{"formula": "NiPd6Ti2", "sg": "Fmmm", "xc": "DFT-r2SCAN", "electric field gradient Vzz at Ti [×10²¹ V/m²]": 0.55, "asymmetry parameter of the electric field gradient at Ti": 0.00, "Ti quadrupolar coupling magnitude [MHz]": 3.28, "highest nuclear quadrupole resonance frequency of titanium [MHz]": 0.702, "electric field gradient Vzz at Ni [×10²¹ V/m²]": -4.76, "asymmetry parameter of the electric field gradient at Ni": 0.20}
{"formula": "MgZn4S3Se2", "sg": "R3m", "xc": "DFT-PBEsol", "B0 [GPa]": 68}